Calculated properties

r2SCAN gives GaAl3PAs3 [Amm2] (-3% biaxial strain in the (001) plane) (remark: without LO-TO splitting) a highest Γ-point phonon frequency of 426 cm^-1. PBE0 gives cubic Cs2NaFeCl6 (remark: in its own antiferromagnetic order) a net spin moment of 0.00 μB/atom. r2SCAN predicts that LaRu4B4 [P42/n] has a worst-axis resistivity scaling figure of merit ρ0 × λ of 22.3 ×10⁻¹⁶ Ω m². r2SCAN predicts that Ag2ScF6 [Pnnm] has an intraband plasma frequency of 0.21 eV, an rms band velocity at the Fermi level of 0.75 ×10⁵ m/s, a ρ0λ product of 924 ×10⁻¹⁶ Ω m², a smallest principal plasma frequency of 0.12 eV, a highest plasma frequency ωp in any direction of 0.30 eV and a ρλ product along the best axis of 511 ×10⁻¹⁶ Ω m². optPBE-vdW gives YFe2C2 [I4/mmm] (on the lattice of LaFe2C2) a mean density of states in a window of roughly ±0.2 eV centred on EF of 0.718 states/eV per atom. r2SCAN predicts that Ti3InN [C2/m] has a N 2p PDOS per atom integrated over occupied states of 4.1 and a normalized first moment of the occupied N 2p projected density of states about EF of -5.44 eV. r2SCAN+rVV10 shifted to the HSE06 gap predicts that TlBiOSe [P4/nmm] has a calculated absorption onset relative to the band gap of 0.51 eV, an energy at which direct absorption first reaches 10 per micrometre of 2.10 eV, an α_direct at λ = 589 nm of 10 per μm and an ideal solar conversion efficiency of a 0.5 micron thick PV cell without phonon-assisted absorption of 15.4 %. r2SCAN predicts that Er3Pt(110) surface [Pnma] has a work function of 3.43 eV. r2SCAN+rVV10 gives Pmc21 AlGaN2(010) on P63/mmc Co(10-11) (remark: an idealized interface; this method failed its lab check) a frozen-ion A/C of the interface of -1.4 m²/F and an EOT adder in the frozen-ion approximation of -0.5 Å. r2SCAN with HSE06 band edges gives O on F's site in BaSnF6 [R-3] (in the growth that favours it most) a defect formation energy at the valence band maximum (q = +2) of -1.12 eV, a defect formation energy at the valence band maximum (q = +1) of 0.10 eV, a defect formation energy at the valence band maximum (q = 0) of 1.95 eV and a defect formation energy at the valence band maximum (q = -1) of 6.51 eV. r2SCAN+U gives Ba2MnNbO6 [Pnma] a calculated minimum direct energy gap of 1.59 eV. r2SCAN with HSE06's shift predicts that melt-quenched amorphous Nb2O5–Bi2O3–TeO2 (12.1 mol% Nb2O5, 3.5 mol% Bi2O3, 84.4 mol% TeO2) (remark: a learned potential made the glass) has a calculated Eg (Tauc) of 3.565 eV and a refractive index at a wavelength of 633 nm of 2.211. r2SCAN gives CoPb [P4/nmm] (remark: the magnetic order is undecided) a net spin moment of 0.90 μB/atom. r2SCAN predicts that Sc2Pt3Zn2 [C2/m] has a Sc 3d partial density of states at the Fermi level per eV per Sc atom of 0.64, a Pt 5d partial density of states at the Fermi level per eV per Pt atom of 0.15 and a Zn 3d partial density of states at the Fermi level per eV per Zn atom of 0.008. HSE06+SOC predicts that n-type carriers in Sr2Ca3Sb4 [P21/c] has a Seebeck coefficient at 600 K and a carrier concentration of 1e+18 cm⁻³ of -241 μV/K, a Seebeck coefficient at 600 K and a carrier concentration of 1e+19 cm⁻³ of -493 μV/K, a Seebeck coefficient at 600 K and a carrier concentration of 1e+20 cm⁻³ of -328 μV/K and a Seebeck coefficient at 600 K and a carrier concentration of 1e+21 cm⁻³ of -124 μV/K. r2SCAN gives beta-Ti6Sn5 a largest local spin moment inside an integration sphere of 0.40 μB and an energy of the lowest competing magnetic order relative to the lowest altermagnetic order of -4.0 meV per magnetic atom. r2SCAN+rVV10 predicts that Na4NpO5 [I4/m] has a phonon mean-free-path at a normalised accumulated thermal conductivity of 0.5 at 300 K (Peierls–Boltzmann equation, r²SCAN) of 50.8 nm and a fractional four-phonon contribution to the inverse lifetime of heat-carrying phonons at 300 K from Boltzmann transport theory at the r2SCAN level of 13.6 %. r2SCAN gives BaCa2Ti2O7 [I4/mmm] a m* of holes parallel to the (001) plane of 1.8 m_e and a hole effective mass along the c axis of 1.7 m_e. r2SCAN predicts that Sr2Ir2AlSi [P4mm] has a mean Bader charge on strontium atoms of 1.26 e, a mean Bader charge on iridium atoms of -1.89 e, a mean Bader charge on aluminum atoms of 0.86 e and a mean Bader charge on silicon atoms of 0.40 e. r2SCAN gives Ni2MnAl [I4/mmm] a DOS at EF of 0.42 per eV per atom. PBEsol gives KRbNa2S2 [P4mm] (remark: doubtful: two programs disagree under PBEsol; without LO-TO splitting) a highest Γ-point phonon frequency of 228 cm^-1. r2SCAN predicts that KFe2Se3 [Cmcm] (at 300 K) has a median mean free path of heat carriers of 2.6 nm, a median vg (heat carriers) of 1.3 km s⁻¹ and a median lifetime of the phonons responsible for heat conduction of 2.0 ps. HSEsol predicts that Ag4Zn7In4AsTe16 [I-4] has a cell volume per atom of 30.8 Å³/atom. r2SCAN predicts that Hf4ZnC2Sb [P-6m2] has a position of the reflectivity dip of 410 nm and a reflectance at the local minimum of the reflection spectrum of 36 %.